Computed values

[DFT (LDA)] GeAs2 (Pbam): directionally averaged hole effective mass (harmonic mean) = 0.344 m0
[DFT-r2SCAN] Tl2FeSe2 (Ibam) (remark: not the ground state; doubtful): directionally averaged hole effective mass (harmonic mean) = 0.768 m0
[DFT (LDA)] tetragonal PbMg3Se4 (No. 121): directionally averaged hole effective mass (harmonic mean) = 0.936 m0
[DFT-r2SCAN] alpha-PbO2-type tin(IV) oxide (No. 60), -4.5% biaxial strain in the (100) plane: directionally averaged hole effective mass (harmonic mean) = 1.402 m0, median optical excitation energy = 10.10 eV, average of the two in-plane principal stresses (tension taken as positive) = -12.17 GPa